According to r2SCAN meta-GGA, ZrPdGe (space group Pnma) has a volume of the conventional unit cell (Z = 4) of 205.7 Å³ and a volume per atom of 17.14 Å³.
At the GFN1-xTB (tight binding) level, bulk Janus 3R-MoSSe (remark: doubtful: it relaxed to a cell whose proportions differ from the given one's by over 8%) shows a unit cell volume (hexagonal axes) of 167.7 Å³, a number of formula units Z of 3 and a volume per atom of 18.64 Å³.
At the r2SCAN meta-GGA level, NbWO4 (space group P21) shows a conventional cell volume (12 atoms) of 137.4 Å³.
According to GGA-PBE, GeSiO4 (space group P321) has a conventional cell volume (12 atoms) of 206.7 Å³.